Calculated properties

BrH₂Lu [No. 166] by HSE06+D3 => conventional cell volume (hexagonal axes) 358.2 Å³, number of formula units Z 6
AlIrRhZn [No. 131] by DFT (PBEsol) => conventional cell volume 105.8 Å³, number of formula units Z 2
FeB-type NiY by DFT (PBEsol) => conventional cell volume (8 atoms) 155.1 Å³
CdGeS₄Zn [No. 74] by PET-MAD-S 1.6+D3(BJ) (machine-learned potential) => conventional cell volume (Z = 4) 556.4 Å³
As₄B₃Ga [No. 25] by DFT (PBEsol) => conventional cell volume 125.4 Å³, number of formula units Z 1
Bi₂Ir₃Ta₃ [No. 129] by r²SCAN+rVV10 => conventional cell volume (80 atoms) 1564 Å³
TaTiC [Cm] by r²SCAN+SOC => conventional cell volume (18 atoms) 241.1 Å³
KLaO₆Ti₂ [No. 25] by r2SCAN meta-GGA => conventional cell volume (10 atoms) 119.7 Å³, volume per atom 11.97 Å³
Al₄Cd₃Mg₄Zn [No. 215] by r2SCAN meta-GGA => conventional cell volume 258.7 Å³, number of atoms in the cell 12, volume per atom 21.56 Å³
AlB₅N₅P [No. 156] by DFT (PBEsol) => conventional cell volume 90.20 Å³, number of atoms in the cell 12
BiSbTe₄ [No. 187] by PBE+D3(BJ) => conventional cell volume 184.8 Å³, number of formula units Z 1, volume per atom 30.80 Å³
GeSi₅Sn₂ [No. 111] by r2SCAN meta-GGA => conventional cell volume 190.1 Å³, number of atoms in the cell 8
Ga₄GeSb₂Se [No. 121] by HSE06 hybrid DFT => conventional cell volume (16 atoms) 424.3 Å³, volume per atom 26.52 Å³
AlPt [No. 59] by HSE06 hybrid DFT => conventional cell volume (Z = 2) 59.26 Å³
half-Heusler AsCdLi by r²SCAN+rVV10 => conventional cell volume 244.1 Å³, number of formula units Z 4
AgAuHgS₂ [No. 2] by r²SCAN+rVV10 => conventional cell volume (Z = 1) 113.6 Å³
CsTl2HgBr6 [Cm] by r²SCAN+rVV10 => conventional cell volume 719.6 Å³, number of formula units Z 2
PbSc2RuO6 [R3] by r²SCAN+rVV10 => conventional cell volume (hexagonal axes) 376.6 Å³, number of atoms in the cell 30
Cl₄HLi₅ [No. 139] by DFT (PBEsol) => conventional cell volume 301.9 Å³, number of formula units Z 2
CuGe₄La₂Pt [No. 38] by DFT (PBEsol) => conventional cell volume (Z = 2) 321.9 Å³
hexagonal BiK₃ [No. 194] by r²SCAN+rVV10 => conventional cell volume (8 atoms) 352.5 Å³
LiORb [No. 194] by MACE-MPA-0 (machine-learned potential) => conventional cell volume (Z = 2) 95.28 Å³
Ga4Se3S [P63mc] by r²SCAN+D3(BJ) => conventional cell volume 380.7 Å³, number of formula units Z 2
CoCuSi2 [Pmn21] by MACE-MPA-0 (machine-learned potential) => conventional cell volume 99.64 Å³, number of atoms in the cell 8, volume per atom 12.45 Å³